{"compound": "TmCuSi", "space_group": "P63/mmc", "method": "DFT-r2SCAN", "Tm 5d orbital occupancy per atom": 2.2, "barycentre of the filled part of the Tm 5d band referenced to the Fermi energy [eV]": -2.98, "Cu 3d orbital occupancy per atom": 9.7, "barycentre of the filled part of the Cu 3d band referenced to the Fermi energy [eV]": -3.75, "Si 3p orbital occupancy per atom": 3.4, "barycentre of the filled part of the Si 3p band referenced to the Fermi energy [eV]": -2.84}
{"compound": "Ti5Ru6Zn", "space_group": "Immm", "method": "DFT-r2SCAN", "⟨q_Bader⟩(Ti) [e]": 1.44, "⟨q_Bader⟩(Ru) [e]": -1.23, "⟨q_Bader⟩(Zn) [e]": 0.18}
{"compound": "Dy3InC", "space_group": "Pm-3m", "system": "holes", "method": "DFT-HSE06", "S (600 K, doping 1e+18 cm⁻³) [μV/K]": -27, "S (600 K, doping 1e+19 cm⁻³) [μV/K]": -24, "S (600 K, doping 1e+20 cm⁻³) [μV/K]": 3, "S (600 K, doping 1e+21 cm⁻³) [μV/K]": 84}
{"compound": "TiSiC2", "space_group": "R3m", "method": "DFT-r2SCAN", "bulk modulus [GPa]": 190}
{"compound": "C5H9N9O2S", "space_group": "P-1", "method": "DFT-HSE06", "theoretical smallest direct band-gap energy Eg,dir [eV]": 4.01, "theoretical fundamental gap including spin–orbit effects [eV]": 3.69}
{"compound": "α-MoGe2", "method": "DFT-r2SCAN", "bulk modulus [GPa]": 172}
{"compound": "LiBaAs", "space_group": "P-6m2", "system": "As vacancy", "method": "r²SCAN+rVV10 with HSE06 band edges", "remark": "further charges may be stable", "transition level ε(2+/+) measured from the VBM [eV]": 0.70, "transition level ε(2+/+) measured down from the CBM [eV]": 0.52, "transition level ε(+/0) measured from the VBM [eV]": 1.22, "transition level ε(+/0) measured down from the CBM [eV]": 0.01}
{"compound": "Pd2Au2Al", "space_group": "I4/mmm", "method": "r²SCAN+SOC", "formation energy [eV/atom]": -0.5}
{"compound": "ZrFeCo", "space_group": "Imma", "method": "DFT-r2SCAN", "normalized volume derivative of the magnetic moment, (V/M)(dM/dV)": 1.38, "bulk modulus (K) [GPa]": 147}
{"compound": "ZnInGaTe4", "space_group": "I-4", "method": "r²SCAN+rVV10", "average on-site force constant of Zn [N/m]": 83, "average on-site force constant of In [N/m]": 118, "average on-site force constant of Ga [N/m]": 125, "average on-site force constant of Te [N/m]": 108}
{"compound": "Zr3CN2", "space_group": "P-3m1", "method": "DFT-r2SCAN", "plasma energy ħω_p [eV]": 7.1, "vF,rms [×10⁶ m/s]": 0.91, "D(EF) including both spins [per eV per atom]": 0.30, "dimensionless electron–phonon coupling (EPC) strength λ": 0.66, "transport e-ph coupling strength (λtr)": 0.83, "median phonon energy weighted by α_tr²F(ω)/ω [meV]": 28}
{"compound": "8H-ZnS", "space_group": "P63mc", "method": "DFT-HSE06", "theoretical band gap [eV]": 3.4, "experiment": "band gap 3.83 eV (8H)"}
{"compound": "Ti2Ta2Zn(010)", "space_group": "Fmmm", "system": "4.3 Å thin film", "method": "DFT-PBEsol", "surface energy σ [J m⁻²]": 2.0}
{"compound": "K3Na3CoF8", "space_group": "R-3m", "method": "r²SCAN+U", "E above hull [meV atom⁻¹]": 47, "D_calc [g/cm³]": 2.82}
{"compound": "Li2PdF6", "space_group": "P42/mnm", "method": "DFT-r2SCAN", "phonon free energy at 50 K [meV atom⁻¹]": 60, "phonon free energy at 100 K [meV atom⁻¹]": 58, "phonon free energy at 200 K [meV atom⁻¹]": 49, "phonon free energy at 298 K [meV atom⁻¹]": 31, "phonon free energy at 600 K [meV atom⁻¹]": -60, "phonon free energy at 1000 K [meV atom⁻¹]": -236}
{"compound": "Sr5CaO6", "space_group": "C2/m", "system": "T = 300 K", "method": "DFT-r2SCAN", "median phonon MFP for thermal transport [nm]": 59, "median speed of heat-carrying phonons [km/s]": 3.3, "thermal-conductivity-weighted median phonon lifetime [ps]": 16}
{"compound": "CuAl(SO4)2Cl·14H2O", "space_group": "P-1", "method": "r²SCAN+U+rVV10", "theoretical smallest direct band-gap energy Eg,dir [eV]": 3.17}
{"compound": "full-Heusler Co2VGa", "method": "DFT-r2SCAN", "G-modulus [GPa]": 108, "Young's modulus [GPa]": 276, "negative ratio of transverse to axial strain": 0.28, "D_calc [g/cm³]": 8.47, "bulk modulus (K) [GPa]": 212, "elastic anisotropy index Aᵁ": 0.87}
{"compound": "La2IrPdAu", "space_group": "P4/nmm", "method": "DFT-r2SCAN", "Pd 4d orbital occupancy per atom": 9.4, "barycentre of the filled part of the Pd 4d band referenced to the Fermi energy [eV]": -2.59, "Au 5d orbital occupancy per atom": 9.5, "barycentre of the filled part of the Au 5d band referenced to the Fermi energy [eV]": -4.98}
{"compound": "ZnUO4", "space_group": "Cmmm", "method": "DFT-r2SCAN", "electron band mass [m₀]": 10.00}
{"compound": "NiIr2", "space_group": "Immm", "method": "DFT-r2SCAN", "rms vibrational amplitude of Ni in the a direction at 298 K [Å]": 0.071, "b-axis RMS displacement of Ni at 298 K [Å]": 0.059, "Ni c-axis RMS displacement at 298 K [Å]": 0.060, "rms vibrational amplitude of Ir in the a direction at 298 K [Å]": 0.050, "b-axis RMS displacement of Ir at 298 K [Å]": 0.051, "Ir c-axis RMS displacement at 298 K [Å]": 0.050}
{"compound": "epsilon-HfH2", "space_group": "I4/mmm", "method": "HSE06 + spin-orbit coupling", "intrinsic Seebeck coefficient at 300 K [μV/K]": -5, "intrinsic Seebeck coefficient at 600 K [μV/K]": -10, "intrinsic Seebeck coefficient at 900 K [μV/K]": -17}
{"compound": "Cs2RbRh3F12", "space_group": "R-3m", "method": "DFT-r2SCAN", "mn* parallel to the (001) plane [m₀]": 3.1}
{"compound": "2H-TaSe2", "space_group": "P63/mmc", "system": "-2.4% uniaxial strain along [1-100]", "method": "r²SCAN+D3(BJ)", "c [Å]": 13.00, "D_calc [g/cm³]": 8.541, "mean distance to the closest neighbouring atom [Å]": 2.570, "min. Se–1NN distance [Å]": 2.570, "distance from selenium to the furthest atom in its first coordination sphere [Å]": 2.593, "average transverse strain [%]": 0.552, "experiment": "unstrained TaSe2 (2H, P63/mmc): c = 12.737 Å, density 8.66 g/cm³"}